Calculated properties

Formula	Space group	Method	Result
sodium trifluoroberyllate (NaBeF3)	R3, rhombohedral	DFT-r2SCAN	optical permittivity ε_opt 1.75
calcium magnesium tungstate (Ca2MgWO6)	R3, rhombohedral	DFT-PBEsol	optical permittivity ε_opt 4.41; lowest zone-center optical phonon frequency 101 cm-1; highest Γ-point phonon frequency including LO–TO splitting 829 cm-1; average polar-mode frequency ⟨ω⟩ 164 cm-1